At the r2SCAN meta-GGA level, monoclinic AgF6Hg2Tc [P2/m] shows a computed bandgap of 0.00 eV.
At the r²SCAN with HSE06 band edges level, an As vacancy defect in orthorhombic As3LaZn3 [Pnma] (Wyckoff 4c, x = 0.14, y = 0.25, z = 0.57) (remark: further charges may be stable) shows a donor level (+/0) above Ev of 0.44 eV and a donor level (+/0) below Ec of 0.01 eV.
At the r²SCAN with HSE06 band edges level, a native Ca interstitial in calcium metagermanate wollastonite [P-1] (at the allowed chemical potentials that minimize its formation energy) (remark: further charges may be stable) shows a formation energy at the VBM for charge state +2 of -4.42 eV and a formation energy at the VBM for charge state 0 of 3.04 eV.
At the HSE06 hybrid DFT level, O on the Sb site in trigonal magnesium antimonide shows a donor level (+/0) above Ev of 0.62 eV and a donor level (+/0) below Ec of 0.00 eV.
According to r²SCAN shifted to the HSE06 gap, CsVN2 [Fd-3m] has a direct contribution to the absorption coefficient at 589 nm of 44 per μm and a photovoltaic efficiency limit of a 0.5 μm film from direct optical transitions of 32.0 %.
According to r2SCAN meta-GGA, HoPt2In [P63/mmc] has a number of electrons in occupied 5d states per Ho atom of 2.0, a barycentre of the filled part of the Ho 5d band referenced to the Fermi energy of -2.96 eV, a number of electrons in occupied 5d states per Pt atom of 9.0, a barycentre of the filled part of the Pt 5d band referenced to the Fermi energy of -3.30 eV, a number of electrons in occupied 5s states per In atom of 1.2 and a barycentre of the filled part of the In 5s band referenced to the Fermi energy of -6.33 eV.
According to r²SCAN+U, CoMnV4O12 [P1] (at 300 K) has a phonon frequency at which cumulative κ_lat reaches 50% of the total of 65 cm^-1 and a phonon frequency at which cumulative κ_lat reaches 90% of the total of 570 cm^-1.
According to r2SCAN meta-GGA, LiInO2 [I41/amd] has a position of the strongest infrared absorption band of 223 cm^-1, a maximum IR mode intensity of 941 km/mol, a sum of infrared (IR) band intensities of 2634 km/mol and a highest polar LO phonon frequency of 672 cm^-1.
At the r2SCAN meta-GGA level, ScRu2Sn [P4/mmm] shows a computed energy gap including spin-orbit interaction of 0.00 eV.
At the r2SCAN meta-GGA level, a neutral As-on-In antisite (site 2 of 5) in In5GaAs3Sb3 [Cm] (36-atom cell) shows a computed highest occupied to lowest unoccupied eigenvalue gap of 0.000 eV.
At the HSE06 hybrid DFT level, monoclinic AlCuHg2S3Se [Cm] shows a computed bandgap of 1.32 eV.
At the r2SCAN meta-GGA level, monoclinic Al11CaPt [C2/m] shows a lightness in the CIE L*a*b* color space of 90, an a* (CIELAB colour) of 0.00, a color parameter b* of 0.00 and a CIELAB chroma C* of 0.00.
At the r2SCAN meta-GGA level, rhombohedral BGdN2 [R-3c] shows a largest spin magnetic moment in an atom-centered sphere of 6.90 μ_B, an average spin splitting within 1 eV below the valence band maximum of 0.022 eV and an average spin splitting within 1 eV above the conduction band minimum of 0.021 eV.
At the r2SCAN meta-GGA level, tetragonal Ba2Ga3MgPd4 [P-4m2] shows a shear elastic modulus of 19.8 GPa, a modulus of elasticity of 54.2 GPa, a Poisson's coefficient ν of 0.37, a mass per unit volume of 7.15 g cm⁻³, a bulk modulus under hydrostatic loading of 69.9 GPa and a Ranganathan–Ostoja-Starzewski anisotropy index of 0.74.
According to r2SCAN meta-GGA, cubic HgY [Pm-3m] has an interband ε2 at 3 eV of 12 and an interband ε2 at 5 eV of 6.5.
According to r2SCAN meta-GGA, LiCu2O3 [Pmmn] has an E_form of -1.08 eV/atom.